formula & space group & method & result \\
\hline
Sr2PbBiP & P21/m & r2SCAN+rVV10 & m_h* along b 0.14 m₀; hole effective mass perpendicular to the ab plane 0.59 m₀; hole mass along the a-axis 1.2 m₀ \\
Nb₂Co₂GaBi & #122 & r2SCAN & m_h* (ab plane) 1.1 m₀; hole effective mass along [001] 1.9 m₀ \\